Computed values

compound & space group & theory & ρλ along the worst axis [×10⁻¹⁶ Ω m²] & transport spin polarization [%] \\
\hline
VFeAu & I4mm & r2SCAN & 22.4 & 36 \\